DFT results

[r2SCAN shifted to the HSE06 gap] hexagonal CuF3 (copper trifluoride) (space group P6_322): onset of direct absorption at 1 per μm = 3.71 eV, theoretical onset above band gap = 0.15 eV, onset of direct absorption at 10 per μm = 3.82 eV, direct absorption at 589 nm = 0.00 per μm, efficiency of an ideal solar cell 0.5 μm thick by direct absorption = 0.5 %